Formula; Symmetry; System; Method; Field gradient Vzz at Ga [10²¹ V/m²]; Asymmetry η of the gradient at Ga; Quadrupole coupling of ⁶⁹Ga [MHz]; Quadrupole resonance frequency of ⁶⁹Ga [MHz]
AlGa2Ho6; Immm, #71; element: Ga; r²SCAN; 9.13; 0.31; 37.76; 19.18